Calculations on Al₃PtSc₃Ge₂ [P6̄2m, no. 189] with DFT (r2SCAN) yield a reflection dip wavelength λ_dip of 410 nm and a reflectance at the dip minimum of 44 %.

Calculations on the point defect Hᵢ in DyCsS₄ [P4/nbm, no. 125] with hybrid DFT (HSE06) (remark: 4f levels left out) yield a charge-state transition level (+/-) referenced to the VBM of 0.43 eV and a charge-state transition level (+/-) under the CBM of 1.56 eV.

With r2SCAN with HSE06 band edges, we obtain for Cl on C's site in 3C-SiC [F-43m] (remark: further charges may be stable) a 0–0 transition energy for hole capture starting from charge state +2 of 1.45 eV and a mean phonon energy E_ph for capture of a hole by the +2 charge state of 77 meV.

With r2SCAN+U, we obtain for WFe₂Ba₃O₉ [P3̄m1, no. 164] an rms displacement of O along c at 298 K of 0.083 angstrom and a root-mean-square displacement of oxygen perpendicular to the c axis at 298 K of 0.082 angstrom.

Calculations on Al_B-Al_B in h-boron nitride with DFT (r2SCAN) (remark: Al_B–Al_B(0) has rearranged away from the named sites; Al_B–Al_B(-1) has rearranged away from the named sites) yield a charge-state transition level (0/-) referenced to the VBM of 3.83 eV.

With hybrid DFT (HSE06), we obtain for Ti₃SrO₇ [P2₁/m, no. 11] a calculated band gap of 4.2 eV.

Calculations on Ni₄AlSb [F4̄3m, no. 216] with DFT (PBEsol) yield a bulk elastic modulus of 168 GPa.

Calculations on AlGaMn₄ [Cmmm, no. 65] with HISS yield a density of states within about 0.2 eV of the Fermi energy of 0.458 states/eV per atom.